{"formula": "Br1 H2 La1", "sg": "R-3m, no. 166", "xc": "r2SCAN+rVV10 shifted to the HSE06 gap", "direct-transition absorption onset at α = 1 × 10⁴ cm⁻¹ [eV]": 3.50, "calculated offset of the absorption onset above the band gap [eV]": 0.35, "direct-transition absorption onset at α = 10 × 10⁴ cm⁻¹ [eV]": 3.52, "direct optical absorption coefficient α at λ = 589 nm [per μm]": 0.00, "ideal solar cell efficiency for a 0.5 μm thick absorber with direct absorption only [%]": 1.1}
{"formula": "Cr2O5", "sg": "Pmmn", "xc": "r2SCAN+U+rVV10", "heat of formation [eV/atom]": -1.68}
{"formula": "B1 Te1", "sg": "R3m, no. 160", "xc": "r2SCAN+rVV10", "volumetric mass density [g/cm³]": 5.497, "mean nearest-neighbour distance [angstrom]": 2.006, "unit-cell edge length a [angstrom]": 3.549, "unit-cell edge length c [angstrom]": 23.00, "average distance from the Te site to its 3 nearest neighbors [angstrom]": 2.303}
{"formula": "Au6 Rb2 S1 Se3", "sg": "Cm, no. 8", "xc": "GGA-PBEsol", "mh* (harmonic average over directions) [mₑ]": 0.360, "isotropic shear modulus μ (Hill approximation) [GPa]": 6.74, "isotropic Young's modulus in the Voigt–Reuss–Hill (VRH) scheme [GPa]": 17.60, "Poisson's ratio from the Hill-averaged bulk and shear moduli": 0.305, "isotropic aggregate VP [km s⁻¹]": 1.725}